First-principles data

CdZn3S4 in Cm
functional: PET-OMAD-S (machine-learned potential)
remark: without LO-TO splitting
ω_max(Γ): 328 cm^-1

rhodium sesquioxide in R-3c
functional: SevenNet-0+D3(BJ) (machine-learned potential)
lowest zone-centre optic mode frequency (negative when imaginary): 114.8 cm^-1

fluorite-type cobalt disilicide in Fm-3m, +1% uniaxial strain along [111]
functional: SevenNet-0 (machine-learned potential)
energy relative to the unstrained structure: 0.200 meV atom⁻¹
σ (uniaxial, tension positive): 0.463 GPa

cadmium mercury zinc telluride (CdHgZnTe3) in P3m1
functional: PBEsol
remark: doubtful: the gap is so narrow that the bands may be crossed or inverted
theoretical band gap E_g: 0.12 eV